Within HSE06, P substituting for N (site 3 of 8) in Ta2WMo5N8 (space group P3m1) (12.5% P) is found to have a density of electronic states g(E) within roughly 0.4 eV on either side of the Fermi level of 0.310 states/eV per atom.
Ba2LaF7 (space group P21/c) was studied in r2SCAN, where its EFG Vzz (La) equals 20.0 ×10²¹ V/m², its electric field gradient asymmetry η at the lanthanum nucleus equals 0.88, its magnitude of e²qQ/h at the La site equals 99.8 MHz and its highest La NQR frequency equals 19.6 MHz.